Calculated properties

Free carriers (electrons) in orthorhombic YNbPd₂Sn₂ (space group No. 31) was studied in r2SCAN + spin-orbit coupling (remark: The undoped crystal's own electrons and holes change the coefficient by 10 μV/K or more up to 10¹⁹ per cm³ at 600 K and up to 10²⁰ at 900 K, and the second set's often at heavier doping and lower temperature too. Those values hang on the gap, and on giving electrons and holes the same relaxation time. HSE06 gives these bands a gap of 0.54 eV), where its absolute Seebeck coefficient S(T = 300 K) at doping level N = 1e+18 cm⁻³ equals -535 μV/K, its absolute Seebeck coefficient S(T = 300 K) at doping level N = 1e+19 cm⁻³ equals -340 μV/K, its absolute Seebeck coefficient S(T = 300 K) at doping level N = 1e+20 cm⁻³ equals -165 μV/K and its absolute Seebeck coefficient S(T = 300 K) at doping level N = 1e+21 cm⁻³ equals -53 μV/K.
Free carriers (electrons) in monoclinic In(TeO₃)Cl (space group No. 14) was studied in HSE06 + spin-orbit coupling, where its absolute Seebeck coefficient S(T = 300 K) at doping level N = 1e+18 cm⁻³ equals -517 μV/K, its absolute Seebeck coefficient S(T = 300 K) at doping level N = 1e+19 cm⁻³ equals -322 μV/K, its absolute Seebeck coefficient S(T = 300 K) at doping level N = 1e+20 cm⁻³ equals -153 μV/K and its absolute Seebeck coefficient S(T = 300 K) at doping level N = 1e+21 cm⁻³ equals -70 μV/K.
Within r2SCAN + spin-orbit coupling, free carriers (electrons) in tetragonal bismuth pentafluoride (BiF₅) (space group No. 87) is found to have an absolute Seebeck coefficient S(T = 300 K) at doping level N = 1e+18 cm⁻³ of -486 μV/K, an absolute Seebeck coefficient S(T = 300 K) at doping level N = 1e+19 cm⁻³ of -291 μV/K, an absolute Seebeck coefficient S(T = 300 K) at doping level N = 1e+20 cm⁻³ of -119 μV/K and an absolute Seebeck coefficient S(T = 300 K) at doping level N = 1e+21 cm⁻³ of -32 μV/K.
Holes in the valence band of antifluorite sodium oxide was studied in HSE06 + spin-orbit coupling (remark: The holes are so heavy that they may hop rather than move in bands, which the calculation assumes), where its absolute Seebeck coefficient S(T = 300 K) at doping level N = 1e+18 cm⁻³ equals 915 μV/K, its absolute Seebeck coefficient S(T = 300 K) at doping level N = 1e+19 cm⁻³ equals 717 μV/K, its absolute Seebeck coefficient S(T = 300 K) at doping level N = 1e+20 cm⁻³ equals 518 μV/K and its absolute Seebeck coefficient S(T = 300 K) at doping level N = 1e+21 cm⁻³ equals 321 μV/K.